First-principles data

Y-Ir-Cu compound Y6Ir5Cu [Immm] | r²SCAN | shear modulus 47.0 GPa | Young's modulus 126 GPa | Poisson ratio 0.34 | density 10.8 g/cm³ | hydrostatic bulk modulus 127 GPa | universal anisotropy index 0.13